At the DFT-r2SCAN level, intermetallic SrY₄Mg₅ (P4/mmm, No. 123) shows a unit-cell volume (Z = 1) of 292.9 Å³.